Calculated properties

CaHf2Ir2 (Fmmm) | HSE | unit cell volume (Z = 4) 440.3 Å³
Ti3IrSi4 (Pm) | GGA-PBEsol | unit cell volume (Z = 1) 113.0 Å³